DFT results

ZrScLiO4 (space group Pmc2_1) by HSE06 hybrid DFT -> calculated bandgap energy 5.63 eV
RhY3Te4 (space group R3m) by HSE06 hybrid DFT -> calculated bandgap energy 0.83 eV
Zr2NaN3 (space group Immm) by DD-RSH-CAM with spin-orbit coupling -> calculated bandgap energy 1.86 eV
Mg7LaNaAs6 (space group P312) by HSE06 hybrid DFT -> calculated bandgap energy 1.49 eV